NiPd<sub>6</sub>Ta<sub>2</sub> (Fmmm, #69)
functional: r²SCAN
absorption of a small sphere in water (400 to 700 nm): 11 μm²/μm³
absorption of a small sphere in water (700 to 1350 nm): 4.1 μm²/μm³

Ca<sub>2</sub>CuF<sub>8</sub>Sr (P-1, #2)
functional: r2SCAN+U
mean Bader charge (Sr): 1.71 e
mean Bader charge (Ca): 1.70 e
mean Bader charge (Cu): 1.42 e
mean Bader charge (F): -0.82 e

Ba<sub>3</sub>F<sub>10</sub>Hf (Cmcm, #63), S<sub>F</sub>, 8g site at (0.16, 0.6, 0.25), under growth conditions most favorable to the defect
functional: r2SCAN with HSE06 band edges
remark: further charges may be stable
formation energy with Fermi level at valence band top (charge +3): -6.66 eV
formation energy with Fermi level at valence band top (charge +2): -4.12 eV
formation energy with Fermi level at valence band top (charge +1): -1.35 eV
formation energy with Fermi level at valence band top (charge 0): 2.21 eV
formation energy with Fermi level at valence band top (charge -1): 6.64 eV

C18H12Cl2N2O4 (P-1)
functional: HSE06
calculated band gap: 1.71 eV

F<sub>3</sub>FrK<sub>2</sub> (P-3m1, #164), -1.2% uniaxial strain parallel to [0001]
functional: PBEsol
remark: without LO-TO splitting
highest zone-center phonon frequency: 267 cm⁻¹

Cu<sub>6</sub>GaY<sub>12</sub> (Im-3, #204)
functional: r²SCAN
mean Bader basin volume (Y): 20.8 Å³
mean Bader basin volume (Cu): 27.8 Å³
mean Bader basin volume (Ga): 44.9 Å³

CuAu-I ordered In<sub>0.5</sub>Ga<sub>0.5</sub>As, V<sub>As</sub>-Be<sub>Ga</sub> complex, long-range-ordered alloy
functional: HSE06
binding energy (positive if they attract) (Fermi level at the valence band's top): 0.68 eV
binding energy (positive if they attract) (Fermi level at mid-gap): 0.59 eV
binding energy (positive if they attract) (Fermi level at the conduction band's bottom): 0.59 eV
binding energy (positive if they attract) (between neutral defects): 1.22 eV

Ba<sub>2</sub>ScSn<sub>4</sub>Zn<sub>3</sub> (P-4m2, #115)
functional: r²SCAN
field gradient Vzz (Ba): -2.90 ×10²¹ V/m²
field gradient's asymmetry (Ba): 0.84
quadrupole coupling size (Ba): 16.5 MHz
highest NQR line (Ba): 9.19 MHz
field gradient Vzz (Sc): -1.16 ×10²¹ V/m²
field gradient's asymmetry (Sc): 0.00

N<sub>6</sub>NbTi<sub>3</sub>Zr<sub>2</sub> (Pmm2, #25), V<sub>N</sub><sup>0</sup> (site 6 of 6), 48-atom cell, μ<sub>i</sub> = μ<sub>i</sub>(pure element)
functional: r²SCAN
formation energy: 2.58 eV

Ba<sub>2</sub>Na<sub>2</sub>O<sub>2</sub>S<sub>4</sub>U (P-1, #2)
functional: HSE06
electronic permittivity: 4.41
refractive index: 2.10
birefringence: 0.256
reflectance below the gap: 0.126
electronic polarisability: 32.7 Å³ per formula unit

ziesite (copper(II) pyrovanadate)
functional: r²SCAN
energy above hull: 0.0 meV/atom
cohesive energy: 5.25 eV/atom
density: 3.87 g/cm³
experiment: density 3.86 g/cm³ (β (ziesite), measured specific gravity, synthetic)

InS<sub>6</sub>Sc<sub>3</sub> (R3, #146), S<sub>In</sub>
functional: r2SCAN with HSE06 band edges
unpaired electrons (charge +1): 0.00
unpaired electrons (charge 0): 1
unpaired electrons (charge -1): 0.00